r2SCAN predicts that Er4NiGa12 (Im-3m) has a cell volume V of 603.8 Å³ and a number of formula units Z of 2.
r2SCAN gives Ti2BiSb3 (Fmm2) a unit-cell volume of 535.8 Å³, a number of atoms in the cell of 24 and a volume per atom of 22.32 Å³.
HSE06 predicts that barium bismuth oxide (Ba2Bi2O5) (Ima2) has a volume of the conventional unit cell (Z = 4) of 712.4 Å³.
PET-OMat-S (machine-learned potential) predicts that Pd4GeSi3 (R3) has a unit-cell volume (hexagonal axes) of 359.7 Å³ and a number of atoms in the cell of 24.
r2SCAN gives MnCr2B4 (Immm) a unit cell volume of 112.5 Å³ and a number of atoms in the cell of 14.
r2SCAN+rVV10 predicts that InTaS3I (Cmc21) has a unit-cell volume of 1336 Å³, a number of atoms in the cell of 48 and a volume per atom of 27.84 Å³.
PBEsol predicts that intermetallic BaRuGa6 (P4/mmm) has a cell volume V (8 atoms) of 156.7 Å³ and a volume per atom of 19.59 Å³.
PET-OMAD-S+D3(BJ) (machine-learned potential) predicts that Al2Se3S2 (Cm) has a unit cell volume (14 atoms) of 289.4 Å³.
GFN1-xTB (tight binding) gives Bi2Te3 (R-3m) a cell volume V (hexagonal axes) of 453.4 Å³ and a number of formula units Z of 3.
r2SCAN gives AgCu2SbS4 (I-42m) a cell volume V of 333.3 Å³ and a number of formula units Z of 2.
PET-OMat-S (machine-learned potential) predicts that cadmium telluride (CdTe) (P63/mmc) has a volume of the unit cell (Z = 2) of 117.1 Å³ and a volume per atom of 29.28 Å³.
r2SCAN predicts that Sr2Hg(BO3)2 (C2/m) has a volume of the unit cell of 280.9 Å³ and a number of formula units Z of 2.
r2SCAN predicts that manganese iron germanide (MnFe3Ge4) (R3) has a unit cell volume (hexagonal axes) of 322.1 Å³ and a number of atoms in the cell of 24.
MACE-MPA-0 (machine-learned potential) predicts that intermetallic Co2HgCd (Fm-3m) (remark: not the ground state) has a conventional cell volume of 250.1 Å³ and a number of atoms in the cell of 16.
PET-OMat-S (machine-learned potential) gives intermetallic CuAgSn (R-3m) a conventional cell volume (hexagonal axes, Z = 6) of 356.7 Å³.
r2SCAN predicts that Fr2EuP2O7 (C2/c) has a volume of the conventional unit cell of 856.8 Å³ and a number of formula units Z of 4.